r2SCAN + spin-orbit coupling run on MgCdSe2 (Pc) finished: ΔSO = 0.30 eV, hole-band spin splitting = 27 meV, spin-splitting parameter α of the valence band = 0.44 eV Å, conduction-band spin splitting = 0.00 meV, linear spin-splitting coefficient of the conduction band = 0.11 eV Å
r2SCAN + spin-orbit coupling run on In4GeS4 (Pa-3) finished: ΔSO = 0.11 eV, hole-band spin splitting = 0.00 meV, spin-splitting parameter α of the valence band = 0.00 eV Å, conduction-band spin splitting = 0.00 meV, linear spin-splitting coefficient of the conduction band = 0.00 eV Å
r2SCAN + spin-orbit coupling run on Ca5GaBr5 (C2/m) finished: ΔSO = 0.069 eV, hole-band spin splitting = 0.00 meV, spin-splitting parameter α of the valence band = 0.00 eV Å, conduction-band spin splitting = 0.00 meV, linear spin-splitting coefficient of the conduction band = 0.00 eV Å